Ti₃MoSe₆ (R-3, #148); DFT-r2SCAN; DOS near EF (about ±0.2 eV) 0.598 states/eV per atom; spin polarization near EF 19.57 %; maximum site-projected spin moment 1.662 μB
Ba₂IrAuIn₄ (Amm2, #38); BLYP; DOS near EF (about ±0.2 eV) 0.533 states/eV per atom
(100) CeAu₄Zn₂ surface (I4/mmm, #139), t_film = 6.9 Å; mBEEF; DOS near EF (about ±0.2 eV) 0.617 states/eV per atom; spin polarization near EF 43.09 %; maximum site-projected spin moment 1.047 μB
Sn₂ZrS₃Te₃ (P3m1, #156); r2SCAN+rVV10; DOS near EF (about ±0.2 eV) 0.201 states/eV per atom
Cu₂ZnSi₂ (C2/m, #12), (001) plane strained biaxially by +2%, remaining dimensions unchanged; r2SCAN-L; DOS near EF (about ±0.2 eV) 0.317 states/eV per atom
ordered BaMg₀.₇₅Zn₀.₂₅ (P4/mmm, #123), (001) plane strained biaxially by +2.4%, remaining dimensions unchanged; DFT-HSE06; DOS near EF (about ±0.2 eV) 0.799 states/eV per atom; strain-induced change in total energy 5.388 meV atom⁻¹; average in-plane normal stress (+ tensile, − compressive) 0.867 GPa
Sc3Rh2Pt (P4/mmm), -1% biaxial strain in the (001) plane; DFT-r2SCAN (remark: doubtful: the k-mesh, or the interpolation on it, may be too coarse); DOS near EF (about ±0.2 eV) 0.389 states/eV per atom; strain-induced change in total energy 2.558 meV atom⁻¹; average in-plane normal stress (+ tensile, − compressive) -2.579 GPa
VHfTaS₆ (R3, #146); rev-vdW-DF2; DOS near EF (about ±0.2 eV) 0.506 states/eV per atom; spin polarization near EF 65.73 %; maximum site-projected spin moment 1.430 μB
(100) ZrMo₂B₄ surface (Immm, #71), t_film = 7.8 Å; r2SCAN+D3(BJ)-ATM; DOS near EF (about ±0.2 eV) 0.434 states/eV per atom
Co₅Pd (P4/mmm, #123), +3% (110) biaxial strain; DFT (LDA); DOS near EF (about ±0.2 eV) 1.169 states/eV per atom; spin polarization near EF -70.38 %; maximum site-projected spin moment 1.697 μB
(010) SrPt₂InSb surface (P2₁/m, #11), t_film = 4.5 Å; HISS+SOC; DOS near EF (about ±0.2 eV) 0.339 states/eV per atom
TiIrCu4 (F-43m), +2.4% biaxial strain in the (001) plane, other dimensions held; DFT-PBEsol; DOS near EF (about ±0.2 eV) 0.825 states/eV per atom; strain-induced change in total energy 19.36 meV atom⁻¹; average in-plane normal stress (+ tensile, − compressive) 9.843 GPa
PtCd₅ (P-6m2, #187); DFT-r2SCAN; DOS near EF (about ±0.2 eV) 0.317 states/eV per atom; isotropically averaged Drude plasma energy 6.711 eV; in-plane Drude plasma frequency 6.274 eV; bare c-axis plasma frequency ωp,c 7.509 eV; directionally averaged resistivity–mean free path product 12.09 10⁻¹⁶ Ω m²; resistivity–mean free path product in the basal plane 12.12 10⁻¹⁶ Ω m²
La₂AuAg₃ (Pmm2, #25), pressurized to 4 GPa; DFT-PBEsol; DOS near EF (about ±0.2 eV) 0.892 states/eV per atom
InGa2Sn (P4/nmm), (101) surface, 4.1 Å film; DFT-HSE06 (remark: doubtful); DOS near EF (about ±0.2 eV) 0.451 states/eV per atom
ScPtZn₂ (Fm-3m, #225); DFT-PBEsol; DOS near EF (about ±0.2 eV) 0.345 states/eV per atom; mean Fermi speed 6.611 10⁵ m/s; isotropically averaged Drude plasma energy 5.270 eV; directionally averaged resistivity–mean free path product 12.33 10⁻¹⁶ Ω m²
TaNb2 (Cmcm); DFT-PBEsol; DOS near EF (about ±0.2 eV) 1.465 states/eV per atom; modulus of rigidity (Hill average) 46.79 GPa; E_Hill 129.8 GPa; νH 0.387; speed of sound (longitudinal, polycrystalline) 4.683 km/s; isotropic aggregate VS 2.012 km/s
Ta4GeC2P (P-6m2); DFT-r2SCAN; DOS near EF (about ±0.2 eV) 0.249 states/eV per atom
Pd₂AuTe₆ (P-31m, #162), +2.4% (0001) biaxial strain; DFT-r2SCAN; DOS near EF (about ±0.2 eV) 0.515 states/eV per atom; strain-induced change in total energy 9.994 meV atom⁻¹; average in-plane normal stress (+ tensile, − compressive) 2.612 GPa
Ti3RuCN3 (Pmm2); TM; DOS near EF (about ±0.2 eV) 0.301 states/eV per atom
SrCd3Al2 (P6/mmm), on the lattice of SrAg3Al2; DFT-r2SCAN; DOS near EF (about ±0.2 eV) 0.281 states/eV per atom; modulus of rigidity (Hill average) 42.66 GPa; E_Hill 110.3 GPa; elastic stiffness coefficient c11 136.4 GPa; elastic stiffness coefficient c12 52.93 GPa; elastic stiffness coefficient c13 63.12 GPa
YTiN₂ (R-3m, #166), constrained to the YHfN₂ lattice; MS-PBEl; DOS near EF (about ±0.2 eV) 0.367 states/eV per atom; mean Fermi speed 5.229 10⁵ m/s
Ti₃RuCN (Imm2, #44); SOGGA; DOS near EF (about ±0.2 eV) 0.727 states/eV per atom
SnCuP (P-62m, #189); DFT-HSE06; DOS near EF (about ±0.2 eV) 0.108 states/eV per atom